Simulation summary

formula; space group; functional; energy above the convex hull [meV per atom]; cohesive energy of the solid [eV atom⁻¹]; Fermi-level density of states [per eV per atom]; band value of the electronic specific heat coefficient [mJ/(mol K²)]; theoretical density [g/cm3]; E_form (SOC) [eV atom⁻¹]
As1 Bi2 Sc5; No. 62; DFT (r2SCAN); 0.0; 4.36; 0.72; 13.52; 6.50; -0.893
Pd1 Ti2 W1; No. 123; DFT (r2SCAN); 66; 5.65; 0.61; 5.80; 10.31; -0.275